Simulation summary

Compound, Symmetry, Method, Result
Ba3CaLa2Cu6O13, Cm, r2SCAN+U, average Ba Bader charge 1.55 e; average Ca Bader charge 1.60 e; average La Bader charge 2.12 e; average Cu Bader charge 1.03 e; average O Bader charge -1.28 e
cubic Y6SrTe8, #225, r2SCAN+rVV10, average Sr Bader charge 1.39 e; average Y Bader charge 1.71 e; average Te Bader charge -1.46 e